First-principles data

r2SCAN+rVV10 run on Ta2WMo2O14 (P-1), (001) surface finished: surface EA (semi-local DFT) = 6.41 eV, semilocal ionisation potential IP = E_vac − EV = 8.97 eV
r2SCAN+rVV10 run on La₂MoO₆ (lanthanum molybdenum oxide) (#121), (101) facet (remark: about 0.5 eV more on a face of like energy) finished: surface EA (semi-local DFT) = 2.08 eV, semilocal ionisation potential IP = E_vac − EV = 6.02 eV
r2SCAN+rVV10 run on MgSeO₄ (#63), (112) facet (remark: about 0.3 eV less on a face of like energy) finished: surface EA (semi-local DFT) = 5.03 eV, semilocal ionisation potential IP = E_vac − EV = 8.61 eV
r2SCAN+rVV10 run on CuMnGaS₃ (copper manganese gallium sulfide) (#8), (010) facet finished: surface EA (semi-local DFT) = 4.05 eV, semilocal ionisation potential IP = E_vac − EV = 5.29 eV
r2SCAN+rVV10 run on Cd₂ZnO₃ (cadmium zinc oxide) (#44), (100) facet finished: surface EA (semi-local DFT) = 5.63 eV, semilocal ionisation potential IP = E_vac − EV = 5.82 eV